DFT results

[DFT-r2SCAN] Sc4AlGa3 in #8: unit-cell volume (16 atoms) = 315.9 Å³
[PET-OMAD-S (machine-learned potential)] In8SbP3As4 in #160: cell volume V (hexagonal axes, 48 atoms) = 1339 Å³, volume per atom = 27.89 Å³